DFT results

Calculations on Hg₅S₃SeTe in Imm2 with DFT-PBEsol yield a unit cell volume (20 atoms) of 557.9 Å³.

With r2SCAN+rVV10, we obtain for Cu₃AsTe₄ in I-42m a unit cell volume (Z = 2) of 417.1 Å³ and a volume per atom of 26.07 Å³.

Calculations on Sn₃TeSe₈ in R-3m with BEEF-vdW yield a volume of the conventional unit cell (hexagonal axes, Z = 3) of 1096 Å³.

With DFT-r2SCAN, we obtain for Cs3NiO3 in P21/m a conventional cell volume (Z = 2) of 371.6 Å³.

With MACE-MPA-0 (machine-learned potential), we obtain for ScCrB₄ in Pmmm a unit-cell volume (6 atoms) of 51.89 Å³ and a volume per atom of 8.648 Å³.

With PET-MAD-S 1.6 (machine-learned potential), we obtain for CuAuAl2S4 in I-4 a cell volume of 313.2 Å³, a number of atoms in the cell of 16 and a volume per atom of 19.58 Å³.

With r2SCAN+rVV10, we obtain for ZnC6H2O4N2·2H2O in P-1 a conventional cell volume of 191.5 Å³ and a number of formula units Z of 1.

Calculations on W₅NbAl₂ in P-4m2 with PET-OMAD-S (machine-learned potential) yield a volume of the conventional unit cell (8 atoms) of 123.8 Å³.